Formula; Space group; Method; Result
CaSc₂MgZn₄; R3̄m, rhombohedral; r2SCAN; "principal EFG component V_zz at the Ca site -0.84 ×10²¹ V/m²; EFG asymmetry (Ca) 0.00; size of the Ca NMR quadrupolar coupling C_Q 0.832 MHz; highest-frequency Ca NQR line 0.178 MHz; principal EFG component V_zz at the Sc site 0.52 ×10²¹ V/m²; EFG asymmetry (Sc) 0.00"
Ca8In2SiN4; Ibam; r2SCAN; "principal EFG component V_zz at the In site 7.99 ×10²¹ V/m²; EFG asymmetry (In) 0.10; size of the In NMR quadrupolar coupling C_Q 149 MHz; highest-frequency In NQR line 24.8 MHz; principal EFG component V_zz at the Si site -0.67 ×10²¹ V/m²; EFG asymmetry (Si) 0.12"
Ta₇Mo; R3̄m, rhombohedral; r2SCAN; "principal EFG component V_zz at the Mo site 0.27 ×10²¹ V/m²; EFG asymmetry (Mo) 0.00; size of the Mo NMR quadrupolar coupling C_Q 0.145 MHz; highest-frequency Mo NQR line 0.044 MHz"
Fr₂RbTlBr₆; Fm3̄m, cubic; r2SCAN+rVV10; "principal EFG component V_zz at the Fr site 0.00 ×10²¹ V/m²; principal EFG component V_zz at the Rb site 0.00 ×10²¹ V/m²; principal EFG component V_zz at the Tl site 0.00 ×10²¹ V/m²; principal EFG component V_zz at the Br site 25.9 ×10²¹ V/m²; EFG asymmetry (Br) 0.00; size of the Br NMR quadrupolar coupling C_Q 193 MHz"
ScPdPt; Cmcm, orthorhombic; r2SCAN; "principal EFG component V_zz at the Sc site -2.05 ×10²¹ V/m²; EFG asymmetry (Sc) 0.37; size of the Sc NMR quadrupolar coupling C_Q 10.9 MHz; highest-frequency Sc NQR line 2.30 MHz; principal EFG component V_zz at the Pd site 7.10 ×10²¹ V/m²; EFG asymmetry (Pd) 0.54"
Y₃Ru₂Ge₇; Cmmm, orthorhombic; r2SCAN; "principal EFG component V_zz at the Ru site -2.68 ×10²¹ V/m²; EFG asymmetry (Ru) 0.66; size of the Ru NMR quadrupolar coupling C_Q 29.8 MHz; highest-frequency Ru NQR line 8.33 MHz"
Hf₄Cu₂In₅; P2/m, monoclinic; r2SCAN; "principal EFG component V_zz at the Cu site 3.20 ×10²¹ V/m²; EFG asymmetry (Cu) 0.55; size of the Cu NMR quadrupolar coupling C_Q 17.0 MHz; highest-frequency Cu NQR line 8.93 MHz"
BaScGa₂; P4/mmm, tetragonal; r2SCAN; "principal EFG component V_zz at the Ba site -14.4 ×10²¹ V/m²; EFG asymmetry (Ba) 0.00; size of the Ba NMR quadrupolar coupling C_Q 82.0 MHz; highest-frequency Ba NQR line 41.0 MHz; principal EFG component V_zz at the Sc site 3.50 ×10²¹ V/m²; EFG asymmetry (Sc) 0.00"
Rb₃NaAg₂H₆; P3̄m1, trigonal; r2SCAN; "principal EFG component V_zz at the Na site -0.193 ×10²¹ V/m²; EFG asymmetry (Na) 0.00; size of the Na NMR quadrupolar coupling C_Q 0.485 MHz; highest-frequency Na NQR line 0.243 MHz; principal EFG component V_zz at the Ag site 36.1 ×10²¹ V/m²; EFG asymmetry (Ag) 0.00"
Cs₂Li₂SiSe₄; P1̄, triclinic; r2SCAN+rVV10; "principal EFG component V_zz at the Si site -1.75 ×10²¹ V/m²; EFG asymmetry (Si) 0.52"
Ti₆TaIn₅; Cmmm, orthorhombic; r2SCAN; "principal EFG component V_zz at the Ta site 24.4 ×10²¹ V/m²; EFG asymmetry (Ta) 0.98; size of the Ta NMR quadrupolar coupling C_Q 1867 MHz; highest-frequency Ta NQR line 359 MHz"
YZr₂Cu₉; R3̄m, rhombohedral; r2SCAN; "principal EFG component V_zz at the Y site 4.69 ×10²¹ V/m²; EFG asymmetry (Y) 0.00; principal EFG component V_zz at the Zr site 3.25 ×10²¹ V/m²; EFG asymmetry (Zr) 0.00; size of the Zr NMR quadrupolar coupling C_Q 13.8 MHz; highest-frequency Zr NQR line 4.15 MHz"